First-principles data

Calculations on Sr2Pd3Zn (P63/mmc, no. 194) with r²SCAN yield a volume of the unit cell (12 atoms) of 245.4 Å³. Calculations on Mg5Pd4Zn4 (I4/m) with r²SCAN yield a volume of the unit cell of 434.2 Å³ and a number of atoms in the cell of 26. With LDA, we obtain for ordered W0.75Mo0.25 (Pm-3n, no. 223) a volume of the unit cell of 124.0 Å³, a number of atoms in the cell of 8 and a volume per atom of 15.51 Å³. Calculations on AlB2-type gadolinium diboride with PET-OMat-S (machine-learned potential) yield a volume of the unit cell (Z = 1) of 37.29 Å³ and a volume per atom of 12.43 Å³. With PET-MAD-S 1.6 (machine-learned potential), we obtain for Zr4CoAu (I422, no. 97) a volume of the unit cell of 237.4 Å³, a number of formula units Z of 2 and a volume per atom of 19.78 Å³. Calculations on MoGe (P213) with optB88-vdW yield a volume of the unit cell (Z = 4) of 126.4 Å³. Calculations on Ag2SbSe3 (Pnma, no. 62) with r²SCAN+rVV10 yield a volume of the unit cell of 541.0 Å³, a number of formula units Z of 4 and a volume per atom of 22.54 Å³. With r²SCAN+D3, we obtain for orthorhombic gadolinium orthoaluminate a volume of the unit cell of 205.0 Å³ and a number of atoms in the cell of 20. With PET-MAD-S 1.6 (machine-learned potential), we obtain for Li4PbSe2I2 (P4/mmm, no. 123) a volume of the unit cell of 250.2 Å³ and a number of atoms in the cell of 9. Calculations on BaRh2Si9 (C2/c, no. 15) with r²SCAN yield a volume of the unit cell (48 atoms) of 832.3 Å³ and a volume per atom of 17.34 Å³. Calculations on HfVO4 (I-4m2, no. 119) with LDA yield a volume of the unit cell (12 atoms) of 142.8 Å³ and a volume per atom of 11.90 Å³. Calculations on Ga7P2As2Sb3 (R3m) with MACE-MPA-0 (machine-learned potential) yield a volume of the unit cell (hexagonal axes) of 1066 Å³ and a number of atoms in the cell of 42.